Simulation summary

Tm2AlB6 (Pbam) was studied in r²SCAN, where its E_f equals -0.6 eV per atom.

Within PBE, TiPt2 (P6_422) is found to have an E_f of -0.8 eV per atom.

Within r²SCAN, wurtzite mercuric sulfide is found to have an E_f of -0.2 eV per atom. Experimentally, HgS (phase not stated) has a formation enthalpy of -58.2 kJ/mol (298 K).

Within r²SCAN+rVV10, δ-vanadium mononitride is found to have an E_f of -1.3 eV per atom. Experiment gives it a formation enthalpy of -52 kcal/mol (298 K).

Within r²SCAN, ordered Ba0.5Sr0.5Pt (P-6m2) is found to have an E_f of -0.9 eV per atom.

LiScZn4 (Pmmm) was studied in r²SCAN+rVV10, where its E_f equals -0.3 eV per atom.

RbCrMo2O8 (P-3) was studied in r²SCAN, where its E_f equals -2.3 eV per atom.

Within r²SCAN+rVV10, YIn(BO3)2 (R-3) is found to have an E_f of -2.9 eV per atom.

Within r²SCAN+rVV10, MoTeSe (R3m) (remark: doubtful: it includes the strain energy of another functional's geometry) is found to have an E_f of -0.5 eV per atom.

RbNbBr2Cl4 (P-1) was studied in PBEsol, where its E_f equals -1.4 eV per atom.

Within r²SCAN+rVV10, Ca3B2O4F4 (C2) is found to have an E_f of -3.5 eV per atom.

Cu5Se2S10 (P2/m) was studied in r²SCAN+rVV10, where its E_f equals -0.2 eV per atom.

V5Mo7P4 (C2) was studied in r²SCAN, where its E_f equals -0.5 eV per atom.

AlB2-type ScB2 (P6/mmm) was studied in PBE, where its E_f equals -0.8 eV per atom. Experimentally, ScB2 (P6/mmm) has a formation enthalpy of -307 kJ/mol (AlB2 type, solution calorimetry).

Within r²SCAN+rVV10, KAg2SbS4 (I-42m) is found to have an E_f of -0.5 eV per atom.

MgGeN2 (magnesium germanium nitride) (R-3m) was studied in rev-vdW-DF2 (remark: doubtful: it includes the strain energy of another functional's geometry), where its E_f equals -0.4 eV per atom.

Within r²SCAN+rVV10, ZrSb2S5 (C2/m) is found to have an E_f of -0.8 eV per atom.

Lu2Si2O7 (lutetium pyrosilicate) (C2/m) was studied in PBE0, where its E_f equals -3.4 eV per atom.

Rh2FeGa (Fm-3m) was studied in PBE, where its E_f equals -0.4 eV per atom.

RhSeI (P63mc) was studied in vdW-DF3-opt2, where its E_f equals -0.3 eV per atom.

In2Ga4P3As3 (Cm) was studied in PBEsol, where its E_f equals -0.3 eV per atom.

Within r²SCAN, Eu2TiN3H (Immm) is found to have an E_f of -1.2 eV per atom.

Within r²SCAN+rVV10, Cs2NaAlF6 (Fm-3m) is found to have an E_f of -3.5 eV per atom.

NaGdS2 (sodium gadolinium sulfide) (R-3m) was studied in HSE06, where its E_f equals -2.0 eV per atom.